LaIn3Te4 (space group R-3m) / r2SCAN+rVV10 / cell volume V (hexagonal axes, Z = 3): 792.0 Å³
wurtzite CdS (space group P63mc) / r²SCAN / cell volume V (4 atoms): 102.1 Å³ / volume per atom: 25.53 Å³
trigonal Cd2Hg2S3Te (space group P3m1) / r²SCAN / cell volume V (8 atoms): 223.9 Å³ / volume per atom: 27.99 Å³
cubic As4Si11 (space group F-43m) / r2SCANh / cell volume V: 1252 Å³ / number of atoms in the cell: 60